Simulation summary

crystal & functional & remark & result \\
\hline
F-43m InAs (111)A on a P-3m1 Ag2BaS2 (0001) substrate & r²SCAN+rVV10 & - & work of separation 0.88 J/m²; shortest distance across 2.63 Å; interface dipole -0.17 eV \\
Im-3m Li (110) on a P6_3/mmc RhTe (10-11) substrate, coincidence cell 3 & r²SCAN+rVV10 & - & work of separation 1.66 J/m²; shortest distance across 2.50 Å; contact potential -1.20 eV \\
I41/amd BaCu2O2(112) on Fm-3m CaF2(111) & r²SCAN+rVV10 & - & work of separation 0.917 J/m²; shortest distance across 1.84 Å; interface dipole 0.967 eV \\
Im-3m Ta (110) on a Pnma CaTiO3 (010) substrate, coincidence cell 4 & r²SCAN+rVV10 & this method failed a lab check: work of separation & work of separation 2.65 J/m² \\